Calculated properties

When Mg5Mn2O7 (I4/mmm) is calculated with r²SCAN, the magnetic moment per atom is 0.00 μ_B/atom. We ran r2SCAN+rVV10 on AcBr3 (P63/m) and found that its magnetic moment per atom is 0.00 μ_B/atom.